We ran PBEsol on ZnSnAs2 in P-4m2 and found that its lowest optical phonon at the zone centre (negative if imaginary) is 54.87 cm⁻¹, its mean lattice thermal conductivity at 300 K is 18.46 W/(m K), its lattice thermal conductivity across the c axis at 300 K is 19.02 W/(m K), its lattice thermal conductivity along the c axis at 300 K is 17.35 W/(m K) and its mean lattice thermal conductivity at 300 K with a single isotope of each element is 19.06 W/(m K). Experimentally, ZnSnAs2 (I-42d) has a thermal conductivity of 7.4 W/(m K) (298 K). Experimentally, ZnSnAs2 (chalcopyrite, I-42d) has a thermal conductivity of 15 W/(m K) (300 K).
We ran r2SCAN+U on Ra2YUO6 in I4/m and found that its magnetic moment is 0.00 μB per atom.